Crystal & Symmetry & Case & Method & Electronic heat capacity coefficient γ [mJ/(mol K²)] & experiment \\
\hline
MgPtNiAl & #216 & - & PBEsol+DMFT & 5.200 & - \\
Ta$_2$Co & #140 & ε$_{biax}$ = -2% in the (110) plane & PBEsol+DMFT & 5.964 & - \\
CrB-type NbB & - & - & PBEsol+DMFT & 1.266 & Sommerfeld coefficient = 1.55 mJ/(mol K²) \\
TiCrAl$_6$ & #123 & - & PBEsol+DMFT & 104.72 & - \\
BaVO$_2$H & #123 & - & PBEsol+DMFT & 28.585 & - \\
Ti$_4$CuInN$_2$ & #187 & - & PBEsol+DMFT & 14.384 & - \\
CrRh$_3$ & #221 & - & PBEsol+DMFT & 36.192 & - \\
Sc3RhNi2Sn3 & P-62m & (10-10) surface, 6.3 Å film & PBEsol+DMFT & 17.811 & - \\
ZnNiN & #123 & at the lattice parameters of MgNiN & PBEsol+DMFT & 7.815 & - \\
NbTi$_3$CN$_3$ & #156 & - & PBEsol+DMFT & 18.576 & - \\
TaVCN & #44 & - & PBEsol+DMFT & 8.812 & - \\
CoSn & - & (10-10) film, about 10 Å thick & PBEsol+DMFT & 6.236 & - \\
VMoCu$_2$Al$_2$ & #99 & - & PBEsol+DMFT & 7.710 & - \\
SrMnCoP$_2$ & #119 & at the lattice parameters of SrMnIrP$_2$ & PBEsol+DMFT & 8.090 & - \\
VMo & Pm-3m & - & PBEsol+DMFT & 3.462 & - \\
TiNbS$_4$ & #10 & - & PBEsol+DMFT & 6.522 & - \\
Hf$_3$Co$_2$Zn$_3$ & #189 & - & PBEsol+DMFT & 12.736 & - \\
ScTiCo$_2$ & #123 & - & PBEsol+DMFT & 15.848 & - \\
Ru$_2$NiPdP$_2$ & #115 & - & PBEsol+DMFT & 7.290 & - \\
MgNi$_2$Ga & #123 & - & PBEsol+DMFT & 7.788 & - \\
L10 NiPt & - & ε$_{biax}$ = -1.2% in the (100) plane & PBEsol+DMFT & 13.656 & unstrained Pt0.5Ni0.5 (alloy, disordered fcc, Fm-3m): Sommerfeld coefficient = 12.81 mJ/(mol K²) (polycrystal, disordered, low-temperature specific heat) \\
IrNiP & #129 & - & PBEsol+DMFT & 0.651 & - \\
YNbSi & #139 & - & PBEsol+DMFT & 10.617 & - \\
Nb$_2$GaC MAX phase & #194 & - & PBEsol+DMFT & 4.536 & - \\